CaIr5 (space group P6/mmm); r2SCAN; volume of the conventional unit cell: 103.7 Å³; number of atoms in the cell: 6
SnSb (space group P4/mmm); PBE; cell volume (2 atoms): 59.36 Å³
ScPb3Se4 (space group Pm-3m); PBEsol; unit-cell volume (Z = 1): 212.6 Å³
MnSe (space group P63/mmc); PET-OMat-S (machine-learned potential) (remark: not the ground state); volume of the conventional unit cell (Z = 2): 76.49 Å³; volume per atom: 19.12 Å³
SeSn3Te3Zn (space group Amm2); PET-MAD-S 1.6 (machine-learned potential); conventional cell volume: 499.8 Å³; number of formula units Z: 2; volume per atom: 31.24 Å³
RhSbSe4 (space group C2/m); rVV10; cell volume (12 atoms): 293.6 Å³
stishovite (O2Si) (space group P42/mnm); SevenNet-l3i5 (machine-learned potential); unit cell volume: 48.25 Å³; number of atoms in the cell: 6; volume per atom: 8.042 Å³
MnO6Ta2 (space group P2/c); r2SCAN+U; unit cell volume (36 atoms): 422.6 Å³
EuRhSi3 (space group I4mm); PBEsol; unit cell volume (10 atoms): 170.1 Å³
Au2HgSiTe4 (space group I-42m); HSE06; unit cell volume (Z = 2): 493.8 Å³
MgTcCN (space group R3m); r2SCAN; volume of the unit cell (hexagonal axes): 118.4 Å³; number of atoms in the cell: 12; volume per atom: 9.870 Å³
WPtS2Se2 (space group P2/m); rVV10; unit cell volume (6 atoms): 128.0 Å³
Cu4AlGa (space group Pmmm); PBEsol; conventional cell volume: 73.86 Å³; number of formula units Z: 1
HRbS (space group P21/m); r2SCAN+D4; unit-cell volume: 156.7 Å³; number of atoms in the cell: 6
CrN6VZr4 (space group C2/m); HSE06 (remark: doubtful); conventional cell volume (Z = 2): 268.7 Å³
Y3AuO6 (space group C2/m); r2SCAN; conventional cell volume: 286.8 Å³; number of formula units Z: 2
Ca3GaZn2 (space group P4/mmm); r2SCAN; volume of the conventional unit cell (Z = 1): 146.2 Å³
EuPdCdCu (space group F-43m); SevenNet-0 (machine-learned potential); volume of the conventional unit cell (16 atoms): 329.3 Å³; volume per atom: 20.58 Å³
AlGaHgSe3Te (space group P1); PBEsol; cell volume V: 188.6 Å³; number of atoms in the cell: 7
skutterudite As3Co (space group Im-3); r2SCAN+rVV10; cell volume V (32 atoms): 546.2 Å³
AsPt2SbY2 (space group R3m); rev-vdW-DF2; unit cell volume (hexagonal axes): 415.7 Å³; number of formula units Z: 3
Cs2SiTe4Zn (space group Fddd); r2SCAN+rVV10; unit cell volume: 2533 Å³; number of atoms in the cell: 64; volume per atom: 39.58 Å³
GaIn3N4 (space group P-43m); PBE; cell volume V: 119.2 Å³; number of formula units Z: 1
AsFO (space group P21); SevenNet-0+D3(BJ) (machine-learned potential); volume of the unit cell (6 atoms): 101.2 Å³